| formula | space group | theory | result |
|---|---|---|---|
| Cu4MgSb | F-43m, no. 216 | DFT-r2SCAN | unit cell volume (Z = 4) 350.9 Å³ |
| matlockite-type strontium chloride fluoride | - | DFT-HSE06 | unit-cell volume 120.1 Å³; number of atoms in the cell 6 |
| cobaltous sulfide | F-43m, no. 216 | DFT-r2SCAN | cell volume (8 atoms) 119.3 Å³; volume per atom 14.92 Å³ |
| ZrAgAl2 | P4/mmm | DFT (LDA) | unit-cell volume (4 atoms) 67.32 Å³; volume per atom 16.83 Å³ |
| lanthanum yttriate | P2_1/m, no. 11 | MACE-MPA-0 (machine-learned potential) | unit cell volume 190.2 Å³; number of atoms in the cell 10 |
| F6IrMg | R-3, no. 148 | DFT-HSE06 | unit cell volume (hexagonal axes) 318.5 Å³; number of formula units Z 3 |
| MgGa2As2 | R-3m | MACE-MPA-0 (machine-learned potential) | unit cell volume (hexagonal axes, 15 atoms) 325.7 Å³; volume per atom 21.71 Å³ |
| WMoCo2 | Cmmm | MACE-MPA-0 (machine-learned potential) | cell volume V (8 atoms) 104.1 Å³; volume per atom 13.02 Å³ |
| Heusler CuRh2Sn | Fm-3m, no. 225 | HSEsol | conventional cell volume 225.8 Å³; number of formula units Z 4 |
| C3GeTa4 | P-43m, no. 215 | vdW-DF | conventional cell volume (8 atoms) 134.8 Å³ |
| AgAuK4P2 | C2/m, no. 12 | DFT-PBEsol | unit cell volume 436.2 Å³; number of atoms in the cell 16; volume per atom 27.26 Å³ |
| Ba4S3 | R-3m | r2SCAN+rVV10 | volume of the unit cell (hexagonal axes) 793.2 Å³; number of atoms in the cell 21; volume per atom 37.77 Å³ |
| BiSe2 | C2/m | HSE06+D3 | volume of the unit cell (Z = 8) 616.3 Å³ |
| YGaTeO6 | P-31c | DFT-r2SCAN | volume of the unit cell (Z = 2) 220.5 Å³ |
| Ge5Sn3 | P-43m, no. 215 | GFN1-xTB (tight binding) | volume of the conventional unit cell 216.8 Å³; number of formula units Z 1 |
| KLi2Se4V | I-42m, no. 121 | DFT-PBEsol | volume of the conventional unit cell (Z = 2) 398.6 Å³ |